| crystal | space group | case | functional | remark | result |
|---|---|---|---|---|---|
| trigonal Pd9In2Sn | P-3m1 | - | PBEsol | - | density of states within about 0.4 eV of the Fermi energy 0.693 states/eV per atom; polycrystalline shear modulus in the Voigt-Reuss-Hill approximation 50.50 GPa; aggregate Young's modulus Y (VRH) 138.2 GPa; maximum phonon frequency at Γ (simulation cell) 205.4 cm⁻¹; mixing energy relative to Pd3Sn and Pd3In in the Pm-3m structure 0.964 meV atom⁻¹; isotropic Poisson ratio (VRH) 0.368 |
| monoclinic PuH2CP2O6 | C2/m | - | r²SCAN+U | - | saturation magnetisation μ_0M_s 0.33 T |
| CaZn6Ga2 | P4/mmm | - | r2SCAN | - | CIE L* 85; a* 1; CIELAB b* -3; CIELAB chroma C* 3 |
| orthorhombic TiFeSi2 | Pbam | - | r2SCAN | - | bulk modulus B 166 GPa |
| trigonal InSnSe3 | P-31m | - | r²SCAN+rVV10 | - | energy separation ΔE to the next valence band 0.46 eV |
| cubic CoIrBe2 | Fm-3m | - | r2SCAN | - | formation enthalpy -0.42 eV atom⁻¹ |
| monoclinic Cu2CdGeSe2S2 | C2 | - | r2SCAN | - | elastic constant C46 -1.0 GPa |
| monoclinic calcium hydroxybromide | C2/m | - | r²SCAN+rVV10 | - | energy separation ΔE to the next valence band 0.15 eV |
| cubic Co3Te4 | Fd-3m | - | r2SCAN | the magnetic order is undecided | net magnetic moment μ 0.00 μB per atom |
| rhombohedral Bi2Se2S | R3m | - | r²SCAN and r²SCAN+rVV10 | - | no 4.053; refractive index for light polarized along the c axis 3.131 |
| orthorhombic platinum diphosphide | Pnnm | temp. 600 K | r2SCAN | - | lattice thermal conductivity along the a axis 30 W/m·K; lattice thermal conductivity along the b axis 32 W/m·K; κ_lat (c axis) 42 W/m·K |
| monoclinic Ag3Bi2SnSe6 | C2/m | - | r2SCAN | - | DOS(EF) (with SOC) 0.20 per eV per atom |
| cubic Mg2Hg2OF6 | Fd-3m | - | r2SCAN | - | average Bader charge of Mg 1.79 e; average Bader charge of Hg 1.22 e; average Bader charge of O -0.94 e; average Bader charge of F -0.85 e |
| monoclinic Ca2ScHfO6 | P21/c | - | r2SCAN | - | V/N 12.7 Å³/atom |
| monoclinic Ce2Te7O17Cl2 | P2/c | - | HSE06 | - | calculated minimum direct energy gap 2.76 eV; calculated Eg (with SOC) 2.62 eV; calculated lowest direct bandgap including spin-orbit interaction 2.62 eV |
| triclinic CuSeO4·H2O | P-1 | - | r²SCAN+U | - | net magnetic moment μ 0.11 μB per atom |